Calculated properties

Q: What does PBE give for orthorhombic HfZrAl₆ in Cmcm, orthorhombic?
A: The volume of the unit cell is 554.2 Å³ and the number of formula units Z is 4.

Q: What does rev-vdW-DF2 give for rhombohedral PbSiCSn in R3m, rhombohedral?
A: The volume of the unit cell (hexagonal axes, Z = 6) is 501.0 Å³.

Task: estimate the r2SCAN result for monoclinic ordered Hf₀.₅Ti₀.₅O₂ in C2/m, monoclinic.
Answer: volume of the unit cell (24 atoms) 315.0 Å³

Q: What does PBEsol give for orthorhombic NbTiSi₂ in Amm2, orthorhombic?
A: The volume of the unit cell is 118.4 Å³ and the number of formula units Z is 2.

Task: estimate the r2SCAN result for orthorhombic ordered Ta₀.₇₅Nb₀.₂₅ in Cmcm, orthorhombic.
Answer: volume of the unit cell 288.8 Å³ and number of atoms in the cell 16

Q: What does SevenNet-l3i5 (machine-learned potential) give for cubic NiMn₂S₄ in Fd3̄m, cubic?
A: The volume of the unit cell is 900.6 Å³ and the number of atoms in the cell is 56.

Task: estimate the r2SCAN result for monoclinic NdRh₃H₆ in Cm, monoclinic.
Answer: volume of the unit cell (Z = 2) 175.6 Å³

Q: What does PBEsol give for tetragonal SrFeCoSi₂ in I4̄m2, tetragonal?
A: The volume of the unit cell is 160.6 Å³ and the number of formula units Z is 2.

Task: estimate the LDA result for KSi2P3 in C2/c.
Answer: volume of the unit cell (Z = 16) 2063 Å³ and volume per atom 21.49 Å³

Q: What does HSE06 give for tetragonal ScZnGa₅ in P4/mmm, tetragonal?
A: The volume of the unit cell (Z = 1) is 125.7 Å³.

Task: estimate the PBEsol result for Sr4PtO6 in R-3c.
Answer: volume of the unit cell (hexagonal axes) 965.7 Å³, number of formula units Z 6 and volume per atom 14.63 Å³

Task: estimate the r2SCAN+rVV10 result for monoclinic CdBe₄Te₅ in C2, monoclinic.
Answer: volume of the unit cell 979.2 Å³ and number of formula units Z 4

Task: estimate the BKS (force field) result for alpha-cristobalite SiO2 in P41212.
Answer: volume of the unit cell (12 atoms) 158.2 Å³

Q: What does r2SCAN+D3(BJ) give for orthorhombic H₅NF₂ in Imm2, orthorhombic?
A: The volume of the unit cell (Z = 2) is 133.9 Å³ and the volume per atom is 8.368 Å³.

Task: estimate the rev-vdW-DF2 result for rhombohedral Mo₄S₃ in R3̄m, rhombohedral.
Answer: volume of the unit cell (hexagonal axes, Z = 3) 331.1 Å³

Task: estimate the PBEsol result for rhombohedral CoNi₂Cu₂ in R3̄m, rhombohedral.
Answer: volume of the unit cell (hexagonal axes) 161.0 Å³, number of formula units Z 3 and volume per atom 10.73 Å³

Task: estimate the r2SCAN result for Nb2CSi in R-3m.
Answer: volume of the unit cell (hexagonal axes) 170.3 Å³ and number of atoms in the cell 12

Task: estimate the PBEsol result for KGaTe2 in I-42d.
Answer: volume of the unit cell (16 atoms) 563.3 Å³

Task: estimate the HSE06 result for trigonal SrBeAsH in P3m1, trigonal.
Answer: volume of the unit cell 64.94 Å³, number of atoms in the cell 4 and volume per atom 16.24 Å³

Q: What does r2SCAN+D3 give for orthorhombic Ba₃Dy₂P₄S₁₆ in Pbcn, orthorhombic?
A: The volume of the unit cell is 2461 Å³, the number of atoms in the cell is 100 and the volume per atom is 24.61 Å³.

Task: estimate the LAK result for rhombohedral dilithium tetrafluoroberyllate in R3̄, rhombohedral.
Answer: volume of the unit cell (hexagonal axes, Z = 18) 1338 Å³

Q: What does HSE06 give for tetragonal Sr₂GaNbO₆ in I4/m, tetragonal?
A: The volume of the unit cell is 244.6 Å³ and the number of formula units Z is 2.

Task: estimate the SevenNet-l3i5 (machine-learned potential) result for monoclinic La₂CrO₆ in C2/c, monoclinic.
Answer: volume of the unit cell 522.6 Å³ and number of atoms in the cell 36

Task: estimate the r2SCAN+U result for tetragonal Li₅Mn₂O₂F₅ in I4/mmm, tetragonal.
Answer: volume of the unit cell (28 atoms) 259.0 Å³